{"formula": "DySrCsCl6", "sg": "P312", "xc": "r2SCAN+rVV10 shifted to the HSE06 gap", "remark": "4f levels left out", "lowest photon energy with direct absorption coefficient α_dir ≥ 1 μm⁻¹ [eV]": 7.05, "computed energy difference ΔE (absorption onset minus band gap) [eV]": 0.05, "lowest photon energy with direct absorption coefficient α_dir ≥ 10 μm⁻¹ [eV]": 7.16, "α at 589 nm (direct transitions only) [per μm]": 0.00, "ideal solar cell efficiency for a 0.5 μm thick absorber with direct absorption only [%]": 0.0}
{"formula": "NdTa7O19", "sg": "P-6c2", "xc": "r2SCAN shifted to the HSE06 gap", "remark": "4f levels left out", "lowest photon energy with direct absorption coefficient α_dir ≥ 1 μm⁻¹ [eV]": 5.00, "computed energy difference ΔE (absorption onset minus band gap) [eV]": 0.23, "lowest photon energy with direct absorption coefficient α_dir ≥ 10 μm⁻¹ [eV]": 5.27, "α at 589 nm (direct transitions only) [per μm]": 0.00, "ideal solar cell efficiency for a 0.5 μm thick absorber with direct absorption only [%]": 0.0}
{"formula": "Ca3OTe2", "sg": "C2/c", "xc": "r2SCAN+rVV10 shifted to the HSE06 gap", "lowest photon energy with direct absorption coefficient α_dir ≥ 1 μm⁻¹ [eV]": 3.42, "computed energy difference ΔE (absorption onset minus band gap) [eV]": 0.22, "lowest photon energy with direct absorption coefficient α_dir ≥ 10 μm⁻¹ [eV]": 3.89, "α at 589 nm (direct transitions only) [per μm]": 0.00, "ideal solar cell efficiency for a 0.5 μm thick absorber with direct absorption only [%]": 1.6}
{"formula": "LaGaPoO6", "sg": "P-31c", "xc": "r2SCAN shifted to the HSE06 gap", "lowest photon energy with direct absorption coefficient α_dir ≥ 1 μm⁻¹ [eV]": 3.71, "computed energy difference ΔE (absorption onset minus band gap) [eV]": 0.28, "lowest photon energy with direct absorption coefficient α_dir ≥ 10 μm⁻¹ [eV]": 3.95, "α at 589 nm (direct transitions only) [per μm]": 0.00, "ideal solar cell efficiency for a 0.5 μm thick absorber with direct absorption only [%]": 0.6}
{"formula": "Co2MgPbF8", "sg": "P2/m", "xc": "r2SCAN+U shifted to the HSE06 gap", "lowest photon energy with direct absorption coefficient α_dir ≥ 1 μm⁻¹ [eV]": 5.37, "computed energy difference ΔE (absorption onset minus band gap) [eV]": 0.44, "lowest photon energy with direct absorption coefficient α_dir ≥ 10 μm⁻¹ [eV]": 6.26, "α at 589 nm (direct transitions only) [per μm]": 0.00, "ideal solar cell efficiency for a 0.5 μm thick absorber with direct absorption only [%]": 0.0}
{"formula": "potassium magnesium trichloride", "sg": "Pnma", "xc": "r2SCAN shifted to the HSE06 gap", "lowest photon energy with direct absorption coefficient α_dir ≥ 1 μm⁻¹ [eV]": 6.39, "computed energy difference ΔE (absorption onset minus band gap) [eV]": 0.25, "lowest photon energy with direct absorption coefficient α_dir ≥ 10 μm⁻¹ [eV]": 7.25, "α at 589 nm (direct transitions only) [per μm]": 0.00, "ideal solar cell efficiency for a 0.5 μm thick absorber with direct absorption only [%]": 0.0}
{"formula": "fluoro-tremolite Mg5Ca2Si8O22F2", "xc": "r2SCAN shifted to the HSE06 gap", "lowest photon energy with direct absorption coefficient α_dir ≥ 1 μm⁻¹ [eV]": 7.37, "computed energy difference ΔE (absorption onset minus band gap) [eV]": 0.32, "lowest photon energy with direct absorption coefficient α_dir ≥ 10 μm⁻¹ [eV]": 8.72, "α at 589 nm (direct transitions only) [per μm]": 0.00, "ideal solar cell efficiency for a 0.5 μm thick absorber with direct absorption only [%]": 0.0}
{"formula": "(H3O)Al(H5O2)F5·2H2O", "sg": "Pc", "xc": "r2SCAN+rVV10 shifted to the HSE06 gap", "lowest photon energy with direct absorption coefficient α_dir ≥ 1 μm⁻¹ [eV]": 8.73, "computed energy difference ΔE (absorption onset minus band gap) [eV]": 0.25, "lowest photon energy with direct absorption coefficient α_dir ≥ 10 μm⁻¹ [eV]": 9.74, "α at 589 nm (direct transitions only) [per μm]": 0.00, "ideal solar cell efficiency for a 0.5 μm thick absorber with direct absorption only [%]": 0.0}
{"formula": "Au2ZnF8", "sg": "P4/mcc", "xc": "r2SCAN shifted to the HSE06 gap", "lowest photon energy with direct absorption coefficient α_dir ≥ 1 μm⁻¹ [eV]": 4.32, "computed energy difference ΔE (absorption onset minus band gap) [eV]": 0.58, "lowest photon energy with direct absorption coefficient α_dir ≥ 10 μm⁻¹ [eV]": 5.95, "α at 589 nm (direct transitions only) [per μm]": 0.00, "ideal solar cell efficiency for a 0.5 μm thick absorber with direct absorption only [%]": 0.0}
{"formula": "Cu2C5NH4SBr", "sg": "Pc", "xc": "r2SCAN shifted to the HSE06 gap", "lowest photon energy with direct absorption coefficient α_dir ≥ 1 μm⁻¹ [eV]": 3.06, "computed energy difference ΔE (absorption onset minus band gap) [eV]": 0.44, "lowest photon energy with direct absorption coefficient α_dir ≥ 10 μm⁻¹ [eV]": 3.16, "α at 589 nm (direct transitions only) [per μm]": 0.00, "ideal solar cell efficiency for a 0.5 μm thick absorber with direct absorption only [%]": 3.2}
{"formula": "AmClF2", "sg": "Cmcm", "xc": "r2SCAN shifted to the HSE06 gap", "lowest photon energy with direct absorption coefficient α_dir ≥ 1 μm⁻¹ [eV]": 3.33, "computed energy difference ΔE (absorption onset minus band gap) [eV]": 0.16, "lowest photon energy with direct absorption coefficient α_dir ≥ 10 μm⁻¹ [eV]": 7.87, "α at 589 nm (direct transitions only) [per μm]": 0.00, "ideal solar cell efficiency for a 0.5 μm thick absorber with direct absorption only [%]": 1.9}
{"formula": "NaKS", "sg": "Pnma", "xc": "r2SCAN shifted to the HSE06 gap", "lowest photon energy with direct absorption coefficient α_dir ≥ 1 μm⁻¹ [eV]": 3.66, "computed energy difference ΔE (absorption onset minus band gap) [eV]": 0.05, "lowest photon energy with direct absorption coefficient α_dir ≥ 10 μm⁻¹ [eV]": 4.50, "α at 589 nm (direct transitions only) [per μm]": 0.00, "ideal solar cell efficiency for a 0.5 μm thick absorber with direct absorption only [%]": 0.7}
{"formula": "LuCs2P2S7", "sg": "C2", "xc": "r2SCAN+rVV10 shifted to the HSE06 gap", "lowest photon energy with direct absorption coefficient α_dir ≥ 1 μm⁻¹ [eV]": 3.60, "computed energy difference ΔE (absorption onset minus band gap) [eV]": 0.27, "lowest photon energy with direct absorption coefficient α_dir ≥ 10 μm⁻¹ [eV]": 4.51, "α at 589 nm (direct transitions only) [per μm]": 0.00, "ideal solar cell efficiency for a 0.5 μm thick absorber with direct absorption only [%]": 1.1}
{"formula": "vanadium dioxide fluoride", "sg": "Cc", "xc": "r2SCAN shifted to the HSE06 gap", "lowest photon energy with direct absorption coefficient α_dir ≥ 1 μm⁻¹ [eV]": 3.05, "computed energy difference ΔE (absorption onset minus band gap) [eV]": 0.13, "lowest photon energy with direct absorption coefficient α_dir ≥ 10 μm⁻¹ [eV]": 3.10, "α at 589 nm (direct transitions only) [per μm]": 0.00, "ideal solar cell efficiency for a 0.5 μm thick absorber with direct absorption only [%]": 3.9}
{"formula": "low carnegieite (AlNaSiO4)", "xc": "r2SCAN shifted to the HSE06 gap", "lowest photon energy with direct absorption coefficient α_dir ≥ 1 μm⁻¹ [eV]": 7.70, "computed energy difference ΔE (absorption onset minus band gap) [eV]": 1.18, "lowest photon energy with direct absorption coefficient α_dir ≥ 10 μm⁻¹ [eV]": 8.10, "α at 589 nm (direct transitions only) [per μm]": 0.00, "ideal solar cell efficiency for a 0.5 μm thick absorber with direct absorption only [%]": 0.0}
{"formula": "PbBa3F8", "sg": "I4/mmm", "xc": "r2SCAN shifted to the HSE06 gap + spin-orbit coupling", "lowest photon energy with direct absorption coefficient α_dir ≥ 1 μm⁻¹ [eV]": 6.42, "computed energy difference ΔE (absorption onset minus band gap) [eV]": 0.10, "lowest photon energy with direct absorption coefficient α_dir ≥ 10 μm⁻¹ [eV]": 6.42, "α at 589 nm (direct transitions only) [per μm]": 0.00, "ideal solar cell efficiency for a 0.5 μm thick absorber with direct absorption only [%]": 0.0}
{"formula": "PaLa2NaS6", "sg": "R3", "xc": "r2SCAN+rVV10 shifted to the HSE06 gap", "lowest photon energy with direct absorption coefficient α_dir ≥ 1 μm⁻¹ [eV]": 3.39, "computed energy difference ΔE (absorption onset minus band gap) [eV]": 0.06, "lowest photon energy with direct absorption coefficient α_dir ≥ 10 μm⁻¹ [eV]": 3.66, "α at 589 nm (direct transitions only) [per μm]": 0.00, "ideal solar cell efficiency for a 0.5 μm thick absorber with direct absorption only [%]": 1.6}
{"formula": "Fe(C3H6O)2(SCN)2", "sg": "P-1", "xc": "r2SCAN+rVV10 shifted to the HSE06 gap", "lowest photon energy with direct absorption coefficient α_dir ≥ 1 μm⁻¹ [eV]": 3.13, "computed energy difference ΔE (absorption onset minus band gap) [eV]": 0.25, "lowest photon energy with direct absorption coefficient α_dir ≥ 10 μm⁻¹ [eV]": 4.88, "α at 589 nm (direct transitions only) [per μm]": 0.00, "ideal solar cell efficiency for a 0.5 μm thick absorber with direct absorption only [%]": 3.0}
{"formula": "hexagonal barium aluminum oxide", "sg": "P63", "xc": "r2SCAN shifted to the HSE06 gap", "lowest photon energy with direct absorption coefficient α_dir ≥ 1 μm⁻¹ [eV]": 6.61, "computed energy difference ΔE (absorption onset minus band gap) [eV]": 0.81, "lowest photon energy with direct absorption coefficient α_dir ≥ 10 μm⁻¹ [eV]": 7.24, "α at 589 nm (direct transitions only) [per μm]": 0.00, "ideal solar cell efficiency for a 0.5 μm thick absorber with direct absorption only [%]": 0.0}
{"formula": "Zr3HfO8", "sg": "P-1", "xc": "r2SCAN shifted to the HSE06 gap", "lowest photon energy with direct absorption coefficient α_dir ≥ 1 μm⁻¹ [eV]": 5.36, "computed energy difference ΔE (absorption onset minus band gap) [eV]": 0.07, "lowest photon energy with direct absorption coefficient α_dir ≥ 10 μm⁻¹ [eV]": 6.12, "α at 589 nm (direct transitions only) [per μm]": 0.00, "ideal solar cell efficiency for a 0.5 μm thick absorber with direct absorption only [%]": 0.0}
{"formula": "BaOCNI", "sg": "Pnma", "xc": "r2SCAN shifted to the HSE06 gap + spin-orbit coupling", "lowest photon energy with direct absorption coefficient α_dir ≥ 1 μm⁻¹ [eV]": 5.50, "computed energy difference ΔE (absorption onset minus band gap) [eV]": 0.13, "lowest photon energy with direct absorption coefficient α_dir ≥ 10 μm⁻¹ [eV]": 5.79, "α at 589 nm (direct transitions only) [per μm]": 0.00, "ideal solar cell efficiency for a 0.5 μm thick absorber with direct absorption only [%]": 0.0}
{"formula": "Zn(NH3)CO3", "sg": "Pna21", "xc": "r2SCAN+rVV10 shifted to the HSE06 gap", "lowest photon energy with direct absorption coefficient α_dir ≥ 1 μm⁻¹ [eV]": 6.99, "computed energy difference ΔE (absorption onset minus band gap) [eV]": 1.19, "lowest photon energy with direct absorption coefficient α_dir ≥ 10 μm⁻¹ [eV]": 7.75, "α at 589 nm (direct transitions only) [per μm]": 0.00, "ideal solar cell efficiency for a 0.5 μm thick absorber with direct absorption only [%]": 0.0}
{"formula": "TiLiKF6", "sg": "P312", "xc": "r2SCAN shifted to the HSE06 gap", "lowest photon energy with direct absorption coefficient α_dir ≥ 1 μm⁻¹ [eV]": 7.35, "computed energy difference ΔE (absorption onset minus band gap) [eV]": 0.03, "lowest photon energy with direct absorption coefficient α_dir ≥ 10 μm⁻¹ [eV]": 7.44, "α at 589 nm (direct transitions only) [per μm]": 0.00, "ideal solar cell efficiency for a 0.5 μm thick absorber with direct absorption only [%]": 0.0}
{"formula": "C17H38N4O3", "sg": "P1", "xc": "r2SCAN+rVV10 shifted to the HSE06 gap", "lowest photon energy with direct absorption coefficient α_dir ≥ 1 μm⁻¹ [eV]": 5.78, "computed energy difference ΔE (absorption onset minus band gap) [eV]": 0.06, "lowest photon energy with direct absorption coefficient α_dir ≥ 10 μm⁻¹ [eV]": 5.80, "α at 589 nm (direct transitions only) [per μm]": 0.00, "ideal solar cell efficiency for a 0.5 μm thick absorber with direct absorption only [%]": 0.0}
{"formula": "V2RbSbO8", "sg": "Pnma", "xc": "r2SCAN shifted to the HSE06 gap", "lowest photon energy with direct absorption coefficient α_dir ≥ 1 μm⁻¹ [eV]": 4.81, "computed energy difference ΔE (absorption onset minus band gap) [eV]": 0.24, "lowest photon energy with direct absorption coefficient α_dir ≥ 10 μm⁻¹ [eV]": 5.05, "α at 589 nm (direct transitions only) [per μm]": 0.00, "ideal solar cell efficiency for a 0.5 μm thick absorber with direct absorption only [%]": 0.0}
{"formula": "RbRa2AtO6", "sg": "R-3", "xc": "r2SCAN shifted to the HSE06 gap", "lowest photon energy with direct absorption coefficient α_dir ≥ 1 μm⁻¹ [eV]": 3.49, "computed energy difference ΔE (absorption onset minus band gap) [eV]": 0.54, "lowest photon energy with direct absorption coefficient α_dir ≥ 10 μm⁻¹ [eV]": 4.19, "α at 589 nm (direct transitions only) [per μm]": 0.00, "ideal solar cell efficiency for a 0.5 μm thick absorber with direct absorption only [%]": 1.2}
{"formula": "Bi6ZnO20As4", "sg": "P1", "xc": "r2SCAN shifted to the HSE06 gap", "lowest photon energy with direct absorption coefficient α_dir ≥ 1 μm⁻¹ [eV]": 4.76, "computed energy difference ΔE (absorption onset minus band gap) [eV]": 0.09, "lowest photon energy with direct absorption coefficient α_dir ≥ 10 μm⁻¹ [eV]": 5.13, "α at 589 nm (direct transitions only) [per μm]": 0.00, "ideal solar cell efficiency for a 0.5 μm thick absorber with direct absorption only [%]": 0.0}
{"formula": "β′-LZP", "xc": "r2SCAN shifted to the HSE06 gap", "lowest photon energy with direct absorption coefficient α_dir ≥ 1 μm⁻¹ [eV]": 6.38, "computed energy difference ΔE (absorption onset minus band gap) [eV]": 0.08, "lowest photon energy with direct absorption coefficient α_dir ≥ 10 μm⁻¹ [eV]": 6.59, "α at 589 nm (direct transitions only) [per μm]": 0.00, "ideal solar cell efficiency for a 0.5 μm thick absorber with direct absorption only [%]": 0.0}
{"formula": "Rb4Cl3F", "sg": "Cmmm", "xc": "r2SCAN+rVV10 shifted to the HSE06 gap", "lowest photon energy with direct absorption coefficient α_dir ≥ 1 μm⁻¹ [eV]": 6.25, "computed energy difference ΔE (absorption onset minus band gap) [eV]": 0.14, "lowest photon energy with direct absorption coefficient α_dir ≥ 10 μm⁻¹ [eV]": 7.34, "α at 589 nm (direct transitions only) [per μm]": 0.00, "ideal solar cell efficiency for a 0.5 μm thick absorber with direct absorption only [%]": 0.0}
{"formula": "Rb2Cs3I5", "sg": "C2/m", "xc": "r2SCAN shifted to the HSE06 gap + spin-orbit coupling", "lowest photon energy with direct absorption coefficient α_dir ≥ 1 μm⁻¹ [eV]": 4.68, "computed energy difference ΔE (absorption onset minus band gap) [eV]": 0.05, "lowest photon energy with direct absorption coefficient α_dir ≥ 10 μm⁻¹ [eV]": 5.26, "α at 589 nm (direct transitions only) [per μm]": 0.00, "ideal solar cell efficiency for a 0.5 μm thick absorber with direct absorption only [%]": 0.0}
{"formula": "K3InF7", "sg": "Cm", "xc": "r2SCAN shifted to the HSE06 gap", "lowest photon energy with direct absorption coefficient α_dir ≥ 1 μm⁻¹ [eV]": 3.44, "computed energy difference ΔE (absorption onset minus band gap) [eV]": 0.04, "lowest photon energy with direct absorption coefficient α_dir ≥ 10 μm⁻¹ [eV]": 3.55, "α at 589 nm (direct transitions only) [per μm]": 0.00, "ideal solar cell efficiency for a 0.5 μm thick absorber with direct absorption only [%]": 1.5}
{"formula": "diaboleite (Pb2CuO4H4Cl2)", "xc": "r2SCAN+rVV10 shifted to the HSE06 gap", "lowest photon energy with direct absorption coefficient α_dir ≥ 1 μm⁻¹ [eV]": 4.26, "computed energy difference ΔE (absorption onset minus band gap) [eV]": 0.44, "lowest photon energy with direct absorption coefficient α_dir ≥ 10 μm⁻¹ [eV]": 4.29, "α at 589 nm (direct transitions only) [per μm]": 0.00, "ideal solar cell efficiency for a 0.5 μm thick absorber with direct absorption only [%]": 0.0}